First-principles data

KHS [Cmcm]; HSE; unit-cell volume (12 atoms) 279.6 Å³
TaMo [R-3m]; r²SCAN; unit-cell volume (hexagonal axes, Z = 12) 401.2 Å³; volume per atom 16.72 Å³
Ti₃V₃C [Fd-3m, cubic]; r²SCAN; unit-cell volume (112 atoms) 1539 Å³; volume per atom 13.74 Å³
Co₂ZnSn [I4/mmm, tetragonal]; HSE (remark: doubtful); unit-cell volume (8 atoms) 121.1 Å³
ZrV₂Ga₄ [I4/mmm, tetragonal]; r2SCAN-L; unit-cell volume 214.7 Å³; number of formula units Z 2
C₁₄H₁₂O₈S₄ [P-1, triclinic]; r2SCAN+D3(BJ); unit-cell volume (38 atoms) 419.3 Å³
LiFeSi2 [Fm-3m]; r²SCAN; unit-cell volume (16 atoms) 171.0 Å³; volume per atom 10.69 Å³
MoSiC₂ [R3m, rhombohedral]; MACE-MPA-0 (machine-learned potential); unit-cell volume (hexagonal axes) 140.1 Å³; number of formula units Z 3; volume per atom 11.68 Å³
ZrNiBi [F-43m]; r²SCAN; unit-cell volume (12 atoms) 243.0 Å³; volume per atom 20.25 Å³
C₁₄H₁₆N₆O₂ [Cc, monoclinic]; r2SCAN+rVV10; unit-cell volume (152 atoms) 1414 Å³
La₄Pt [P2/m, monoclinic]; GGA-PBEsol; unit-cell volume 165.0 Å³; number of formula units Z 1; volume per atom 32.99 Å³
Mo₂Al₃Si [P3₁12, trigonal]; r²SCAN; unit-cell volume (18 atoms) 263.3 Å³
La₆Co₂Ni [P-31m, trigonal]; GGA-PBEsol; unit-cell volume 262.7 Å³; number of atoms in the cell 9
ordered Sn₀.₃Ge₀.₄Si₀.₃ [R3m, rhombohedral]; GGA-PBE; unit-cell volume (hexagonal axes, 30 atoms) 799.1 Å³
Ba₂HfTiS₆ [P4mm, tetragonal]; GGA-PBEsol; unit-cell volume (10 atoms) 230.4 Å³
CoSbSe [Pbca, orthorhombic]; r2SCAN+rVV10; unit-cell volume (Z = 8) 433.9 Å³
Ga₂SnTe₄ [Cccm, orthorhombic]; r2SCAN+rVV10; unit-cell volume (Z = 4) 866.9 Å³; volume per atom 30.96 Å³
InAl₂N₃ [P6₃mc, hexagonal]; r²SCAN; unit-cell volume 144.6 Å³; number of atoms in the cell 12
LuGaF₆ [R-3, rhombohedral]; HSE; unit-cell volume (hexagonal axes, Z = 3) 388.0 Å³
HfTaIr₆ [P4/mmm, tetragonal]; r²SCAN; unit-cell volume 120.5 Å³; number of formula units Z 1; volume per atom 15.06 Å³
Ag [Fm-3m]; GFN1-xTB (tight binding); unit-cell volume (4 atoms) 75.60 Å³
Ni3TeO6-type Mn₂FeWO₆; r²SCAN; unit-cell volume (hexagonal axes, 30 atoms) 333.0 Å³; volume per atom 11.10 Å³
Y₂Ir₂Ge [Immm, orthorhombic]; r²SCAN; unit-cell volume 200.3 Å³; number of atoms in the cell 10
PbCO3 [Pmmn]; r2SCAN+rVV10; unit-cell volume 120.4 Å³; number of formula units Z 2; volume per atom 12.04 Å³
YMg₂SbO₆ [R3, rhombohedral]; GGA-PBEsol; unit-cell volume (hexagonal axes) 350.8 Å³; number of atoms in the cell 30
YbAuBi [P6₃mc, hexagonal]; r2SCAN+rVV10; unit-cell volume (6 atoms) 151.9 Å³
NaCl-type hafnium carbide; optB88-vdW; unit-cell volume (8 atoms) 100.8 Å³; volume per atom 12.60 Å³
Li₃CaSiN₃ [C2/m, monoclinic]; r²SCAN; unit-cell volume (32 atoms) 324.8 Å³
ordered Sn₀.₂₅Si₀.₂₅Ge₀.₅ [R3m, rhombohedral]; revPBE+SOC; unit-cell volume (hexagonal axes) 317.6 Å³; number of atoms in the cell 12
orthorhombic TiNiSi; CHGNet 0.3.0 (machine-learned potential); unit-cell volume (12 atoms) 159.1 Å³
MnIr₃ [P4/mmm, tetragonal]; GGA-PBEsol (remark: not the ground state); unit-cell volume 53.69 Å³; number of atoms in the cell 4
Rb₂Au₂I₅Cl [Cm, monoclinic]; r²SCAN; unit-cell volume (20 atoms) 796.8 Å³; volume per atom 39.84 Å³